Q: What does r²SCAN give for RbNa5Be8O11 (P-1)?
A: The rms displacement at 298 K (Rb, a) is 0.108 Å, the rms displacement at 298 K (Rb, b) is 0.122 Å, the rms displacement at 298 K (Rb, c) is 0.093 Å, the rms displacement at 298 K (Na, a) is 0.138 Å, the rms displacement at 298 K (Na, b) is 0.141 Å and the rms displacement at 298 K (Na, c) is 0.148 Å.

Q: What does r²SCAN give for Ca8LaPt6 (R-3)?
A: The unscreened plasma energy of free electrons is 2.64 eV, the least unscreened plasma energy over polarisations is 2.55 eV, the lowest plasmon is 10.29 eV, the plasmonic quality −ε1/ε2 at 633 nm is 0.50, the sunlight absorbed by an opaque piece is 46 % and the daylight through a 10 nm film is 53 %.

Q: What does r²SCAN give for Cs2K2Au2O (C2/m)?
A: The volume is 35 Å³/atom.

Q: What does r²SCAN give for Ta4W3Ir (Pmmm)?
A: The nearest neighbours (Ta–W) is 2.75 Å and the nearest neighbours (Ta–Ir) is 2.78 Å.

Task: estimate the r2SCAN+U result for Ni5ZrO4(BO3)2 (Pmc21).
Answer: gap slope with pressure -33.4 meV/GPa, calculated gap slope with log volume 5.62 eV, calculated least direct gap slope with log volume 5.62 eV, log moment slope with log volume 0.07 and hydrostatic bulk modulus 168 GPa

Q: What does r2SCAN+rVV10 give for PtS2O6F2 (P-3)?
A: The mean phonon frequency (Pt) is 104 cm-1, the mean phonon frequency (S) is 673 cm-1, the mean phonon frequency (O) is 508 cm-1 and the mean phonon frequency (F) is 351 cm-1.

Q: What does r2SCAN+rVV10 give for Pu3TeCl7 (P3m1)?
A: The mean Bader charge (Pu) is 1.93 e, the mean Bader charge (Te) is -0.95 e and the mean Bader charge (Cl) is -0.69 e.

Q: What does HSE06 give for La2InTe (Cmcm) (remark: without LO-TO splitting)?
A: The top optical phonon is 148 cm-1.

Q: What does r2SCAN+U and HSE06 give for In2V2O7 (Cm)?
A: The largest longitudinal e is 1.53 C/m², the largest longitudinal d is 8.1 pC/N, the largest shear d is 8.6 pC/N, the size of hydrostatic d is 4.5 pC/N, the largest longitudinal g is 24.2 mV m/N and the largest thickness coupling k2 is 2.8 %.

Task: estimate the WC result for K2AgRhH6 (P-3m1) (in the unit cell of Rb2AgRhH6) (remark: without LO-TO splitting).
Answer: top optical phonon 1821 cm-1

Task: estimate the r²SCAN result for the (010) surface of Sc6Se5S (C2/m) (5.7 Å film).
Answer: mean distance to the nearest neighbour 2.572 Å, distance between the film's outermost nuclei 3.995 Å and shortest distance between two atoms 2.429 Å

Q: What does r²SCAN give for Ca2Au3Ga6 (P-62m)?
A: The shear modulus is 28.8 GPa, the Young's modulus is 76.6 GPa, the Poisson ratio is 0.33, the density is 8.17 g/cm³, the hydrostatic bulk modulus is 73.6 GPa and the universal anisotropy index is 0.10.

Q: What does r2SCAN+rVV10 give for CuTaNbS4 (P3m1)?
A: The states at Fermi level with spin-orbit coupling is 0.32 per eV per atom and the cohesive energy with spin-orbit coupling is 5.51 eV/atom.

Task: estimate the r²SCAN result for CaCuZnAl (R3m) (remark: metallic, and in good metals electrons carry most of the heat).
Answer: electronic thermal conductivity by Wiedemann Franz at 300 K 59 W/(m K), bulk over shear modulus 1.61, longitudinal sound speed 5.12 km/s, transverse sound speed 2.98 km/s, mean sound speed 3.31 km/s, Debye temperature 363 K and minimum lattice thermal conductivity 0.84 W/(m K)

Task: estimate the r2SCAN+SOC result for Cs2ZrSe3 (Cmcm).
Answer: undoped Seebeck coefficient with scattering by density of states (900 K) -148 μV/K

Q: What does r2SCAN+U+rVV10 give for Cu9O10 (P-1)?
A: The density is 6.12 g/cm³ and the energy above competing phases is 69 meV/atom.

Task: estimate the r²SCAN result for AgWAsO6 (P-31c).
Answer: r2SCAN gap without the coupling 0.48 eV

Q: What does r2SCAN+U give for O'3-sodium nickelate (C2/m) (temperature: 300 K)?
A: The cubic forces at classical thermal displacements percent of harmonic is 15, the four phonon percent of heat carrying phonons scattering is 8 and the tunnelling percent of conductivity is 1.

Task: estimate the r²SCAN result for IrPtB (Fdd2).
Answer: absorption of a small sphere in water (400 to 700 nm) 16 μm²/μm³ and absorption of a small sphere in water (700 to 1350 nm) 5.0 μm²/μm³

Q: What does WC give for a neutral missing potassium atom (12-fold site) in potassium iodate (KIO3) (R3) (calculated in a cell of 40 atoms)?
A: The calculated widest gap near the Fermi level is 2.768 eV and the calculated gap between filled and empty levels is 0.000 eV.
When undoped KIO3 (P1) is measured, the optical gap is 4.02 eV (single crystal, 298 K, optical absorption edge).

Task: estimate the r²SCAN result for Sr2IrAu3Sn4 (P-4m2).
Answer: mean Bader basin volume (Sr) 19.9 Å³, mean Bader basin volume (Ir) 27.1 Å³, mean Bader basin volume (Au) 28.0 Å³ and mean Bader basin volume (Sn) 23.4 Å³

Task: estimate the r2SCAN+U result for Co2(AsO4)Cl (P21/m).
Answer: hole mass (along [101]) 2.5 m_e, hole mass (along b) 11 m_e and hole mass (at 18° from [10−1]) 26 m_e

Q: What does r²SCAN give for a (110)-oriented MnGa12 surface (Im-3m) (Ga termination above Ga and, on the other side, 4 Ga termination above MnGa2)?
A: The mean surface energy is 0.76 J/m² and the mean tensile surface stress averaged over directions is 1.1 N/m.

Task: estimate the WC result for 2H-gold (remark: doubtful).
Answer: mean Fermi velocity 12.86 10⁵ m/s